Calculated properties

Hf3S5Se in Cm / PET-MAD-S 1.6+D3(BJ) (machine-learned potential) / ΔEf: -1.8 eV atom⁻¹
laurite (RuS2) / HSE06 / ε_inf: 11.8 / n: 3.43 / birefringence magnitude: 0.000 / electronic zero-frequency reflectivity R(0): 0.301 / high-frequency polarizability α∞: 8.34 Å³ per formula unit
Ba2CaTeO6 in Fm-3m / r2SCAN / centroid of the Ba-projected phonon DOS: 96 cm-1 / centroid of the Ca-projected phonon DOS: 264 cm-1 / centroid of the Te-projected phonon DOS: 264 cm-1 / centroid of the O-projected phonon DOS: 397 cm-1
NaTlSiO4 in Pnma / r2SCAN / ΔEf: -2.0 eV atom⁻¹
C36H42Cr in C2 / r2SCAN+rVV10 / ratio of bulk to shear moduli (K/G): 1.89 / longitudinal wave speed cL: 3.68 km s⁻¹ / transverse speed of sound: 2.05 km s⁻¹ / Debye velocity: 2.28 km s⁻¹ / characteristic Debye temperature Θ: 334 K / minimum lattice thermal conductivity: 1.0 W m⁻¹ K⁻¹
NbRuGa in P63/mmc / r2SCAN / Im ε_inter at ħω = 3 eV: 15 / Im ε_inter at ħω = 5 eV: 12
BaMg2O3 in Immm / r2SCAN / elastic stiffness constant C44: 75.8 GPa / elastic stiffness constant C55: 48.3 GPa / elastic stiffness constant C66: 118 GPa
PuFeH4 in Cmcm / r2SCAN / shortest Fe–H bond length: 1.66 Å / shortest Pu–H bond length: 2.33 Å
In3MoO7 in P21 / r2SCAN+U / cell volume per atom: 12 Å^3/atom
K2PbMgO4 in P2/m / r2SCAN / E above hull: 37 meV per atom / atomisation energy per atom: 3.96 eV atom⁻¹ / crystallographic density Dx: 5.45 g/cc / formation energy with SOC: -1.728 eV atom⁻¹
cubic HfO2 (110) on a wolframite-type NiWO4 (120) substrate / r2SCAN+rVV10 with HSE06 band edges / valence band lineup (HfO2 measured from NiWO4): 0.55 eV / conduction band lineup (HfO2 measured from NiWO4): 2.09 eV
Mg2HgCdSe4 in I-42m, Mg vacancy (V_Mg), in the growth that favours it most / r2SCAN+rVV10 with HSE06 band edges (remark: further charges may be stable) / midgap formation energy: 1.75 eV